DFT results

Task: estimate the vdW-DF result for Ga2Al2Ca2Ba [R-3m].
Answer: unit cell volume (hexagonal axes) 607.1 Å³ and number of atoms in the cell 21

Q: What does r2SCAN+rVV10 give for ZrTaV2Se6 [P-3c1]?
A: The unit cell volume (40 atoms) is 832.4 Å³.

Q: What does r2SCAN0 give for rock-salt SrO [Fm-3m]?
A: The unit cell volume is 135.5 Å³, the number of atoms in the cell is 8 and the volume per atom is 16.94 Å³.

Task: estimate the HSE06 hybrid DFT result for SmNbO4 [C2/c].
Answer: unit cell volume 309.4 Å³ and number of formula units Z 4

Task: estimate the r2SCAN+U result for MnPbO2 [Pnma].
Answer: unit cell volume 279.5 Å³, number of atoms in the cell 16 and volume per atom 17.47 Å³

Q: What does EAM (force field) give for NiPdAu7 [P-31m]?
A: The unit cell volume (Z = 2) is 290.7 Å³.

Task: estimate the rev-vdW-DF2 result for CdI [P-3m1].
Answer: unit cell volume 150.6 Å³, number of atoms in the cell 4 and volume per atom 37.64 Å³

Q: What does r2SCAN meta-GGA give for cristobalite SiO2 [P41212] (remark: doubtful)?
A: The unit cell volume is 172.9 Å³ and the number of atoms in the cell is 12.

Q: What does DFT (PBE) give for ScBO3 [R32]?
A: The unit cell volume (hexagonal axes, 15 atoms) is 156.3 Å³ and the volume per atom is 10.42 Å³.

Task: estimate the DFT (PBEsol) result for Zn10SSe8Te [Cm].
Answer: unit cell volume 903.8 Å³ and number of formula units Z 2

Q: What does SOGGA give for NbRb2Br4I2 [I4/mmm]?
A: The unit cell volume is 611.7 Å³ and the number of atoms in the cell is 18.

Q: What does r2SCAN meta-GGA give for ordered Sn0.75Si0.25O2 [C2/m]?
A: The unit cell volume (24 atoms) is 262.4 Å³.

Task: estimate the r2SCAN meta-GGA result for Cu2CaO3 [Pmmn].
Answer: unit cell volume (Z = 2) 146.0 Å³

Q: What does r2SCAN+rVV10 give for Tl2SiSe3 [P-1]?
A: The unit cell volume is 342.5 Å³ and the number of formula units Z is 2.

Q: What does WC give for Na2Se [P63/mmc]?
A: The unit cell volume (6 atoms) is 136.5 Å³.

Q: What does PBE+D3 give for orthorhombic ZnAs?
A: The unit cell volume is 306.2 Å³ and the number of formula units Z is 8.

Task: estimate the DFT-LDA result for NiO2 [R-3m].
Answer: unit cell volume (hexagonal axes) 90.89 Å³ and number of formula units Z 3

Q: What does HSE06 hybrid DFT give for AgCl [P63mc]?
A: The unit cell volume (Z = 2) is 110.9 Å³.

Task: estimate the r2SCAN meta-GGA result for NiPt2Ge [P4/mmm].
Answer: unit cell volume (Z = 1) 55.44 Å³

Task: estimate the DFT-LDA result for SnZnO2 [P-4m2].
Answer: unit cell volume (Z = 1) 58.67 Å³

Task: estimate the SevenNet-0 (machine-learned potential) result for Al5NiCo2 [I4mm].
Answer: unit cell volume (16 atoms) 202.3 Å³

Task: estimate the HSE06 hybrid DFT result for ZnBa2F6 [Fm-3m].
Answer: unit cell volume (Z = 4) 549.7 Å³ and volume per atom 15.27 Å³

Task: estimate the PBEsol+D3(BJ) result for Mg2HgZnTe4 [C2].
Answer: unit cell volume (16 atoms) 495.1 Å³

Task: estimate the DFT-LDA result for AlTa2B [P63/mmc].
Answer: unit cell volume 116.2 Å³ and number of atoms in the cell 8

Q: What does r2SCAN meta-GGA give for Os2Nd3O10 [C2/m]?
A: The unit cell volume is 381.0 Å³, the number of formula units Z is 2 and the volume per atom is 12.70 Å³.

Task: estimate the WC result for HfZnN2 [I-42d].
Answer: unit cell volume 213.4 Å³ and number of atoms in the cell 16

Task: estimate the DFT (PBEsol) result for OsMnBaO6 [P-31c].
Answer: unit cell volume (18 atoms) 254.4 Å³ and volume per atom 14.13 Å³

Q: What does rev-vdW-DF2 give for SnCu2C2 [Imm2]?
A: The unit cell volume is 289.7 Å³ and the number of atoms in the cell is 20.

Q: What does r2SCAN+rVV10 give for NaSnHPO4F [Pnma]?
A: The unit cell volume (Z = 4) is 456.1 Å³.

Task: estimate the DFT (PBEsol) result for rock-salt GeS [Fm-3m].
Answer: unit cell volume 152.0 Å³, number of atoms in the cell 8 and volume per atom 19.00 Å³

Task: estimate the SevenNet-0 (machine-learned potential) result for cubic ZrO2 [Fm-3m].
Answer: unit cell volume (12 atoms) 136.5 Å³

Task: estimate the r2SCAN meta-GGA result for Co3ZnTlSb12 [R-3].
Answer: unit cell volume (hexagonal axes) 1204 Å³ and number of atoms in the cell 51